Task: estimate the r2SCAN meta-GGA result for SnGe4Pb7 [P3m1].
Answer: unit-cell volume 343.0 Å³, number of atoms in the cell 12 and volume per atom 28.59 Å³

Task: estimate the GGA-PBEsol result for Mg4Sn3GeN8 [P1].
Answer: unit-cell volume 214.0 Å³ and number of formula units Z 1

Q: What does BLYP give for HfMoCN [R3m]?
A: The unit-cell volume (hexagonal axes) is 139.5 Å³, the number of atoms in the cell is 12 and the volume per atom is 11.63 Å³.

Task: estimate the PBEsol+D3(BJ) result for B6P [R-3m].
Answer: unit-cell volume (hexagonal axes) 358.3 Å³ and number of formula units Z 6

Task: estimate the r2SCAN meta-GGA result for Ag5Cu3 [Amm2].
Answer: unit-cell volume (16 atoms) 242.6 Å³

Task: estimate the r²SCAN+rVV10 result for InGaAs2 [I-42d].
Answer: unit-cell volume (16 atoms) 402.2 Å³

Q: What does GGA-PBEsol give for LiAgIn2S4 [I-4]?
A: The unit-cell volume (Z = 2) is 370.1 Å³.

Q: What does r2SCAN meta-GGA give for WPtAg [P4/nmm]?
A: The unit-cell volume (Z = 2) is 96.06 Å³.